VBaF6 (space group P-1) | r2SCAN+U | DOS effective mass md* of the conduction band: 4.3 m0 | effective density of states at the conduction band edge at room temperature: 2.3e+20 per cm³ | energy separation to the next conduction band of the same spin: 0.02 eV | energy separation to the opposite-spin conduction band minimum: 0.75 eV | hole eff. mass: 28 m0 | density-of-states mass md* for holes: 14 m0
LaSrSe2F (space group P4/nmm) | r2SCAN+rVV10 | DOS effective mass md* of the conduction band: 0.89 m0 | effective density of states at the conduction band edge at room temperature: 2.1e+19 per cm³ | spacing of the two lowest CBs: 0.49 eV | hole eff. mass: 1.5 m0 | density-of-states mass md* for holes: 13 m0 | valence band effective density of states Nv at room temperature: 1.1e+21 per cm³
FeLiF5 (space group C2/c) | r2SCAN+U | DOS effective mass md* of the conduction band: 7.8 m0 | effective density of states at the conduction band edge at room temperature: 5.5e+20 per cm³ | energy separation to the next conduction band of the same spin: 0.00 eV | hole eff. mass: 4.4 m0 | density-of-states mass md* for holes: 11 m0 | valence band effective density of states Nv at room temperature: 9.6e+20 per cm³
CaSbF5 (space group C2/c) | r2SCAN meta-GGA | DOS effective mass md* of the conduction band: 5.6 m0 | effective density of states at the conduction band edge at room temperature: 3.3e+20 per cm³ | spacing of the two lowest CBs: 0.67 eV | hole eff. mass: 5.4 m0 | density-of-states mass md* for holes: 4.9 m0 | valence band effective density of states Nv at room temperature: 2.7e+20 per cm³